DFT results

r2SCAN+rVV10 predicts that Cs2NiO3 [Cmcm] has a total magnetic moment per formula unit of 0.00 μB.

r2SCAN meta-GGA gives Ni4Ga3Te [R3m] a total magnetic moment per formula unit of 0.00 μB.

r2SCAN meta-GGA predicts that Sc3TiCo4 [P4/mmm] has a total magnetic moment per formula unit of 1.46 μB.

r2SCAN meta-GGA predicts that NaTa3O8 [P2_1/c] has a total magnetic moment per formula unit of 0.00 μB.

r2SCAN meta-GGA predicts that GaSnSbO6 [P4_2nm] has a total magnetic moment per formula unit of 0.00 μB.

r2SCAN+rVV10 gives Ba2HfTiS6 [Cm] a total magnetic moment per formula unit of 0.00 μB.

PBEsol+U+SOC predicts that CsCrS2O8 [P-3] has a total magnetic moment per formula unit of 3.0 μB.

r2SCAN meta-GGA gives La3BiSe6 [Cmc21] a total magnetic moment per formula unit of 0.00 μB.

r2SCAN meta-GGA predicts that YMg3Ga2 [P-62m] has a total magnetic moment per formula unit of 0.00 μB.

HSE06 hybrid DFT predicts that Ag2InGaO4 [P2/m] has a total magnetic moment per formula unit of 0.00 μB.

MGGAC predicts that Ca2ScRuO6 [C2/m] (remark: another spin order may be lower) has a total magnetic moment per formula unit of 3.0 μB.

r2SCAN+rVV10 predicts that NiGeSb [P2_1/c] has a total magnetic moment per formula unit of 0.00 μB.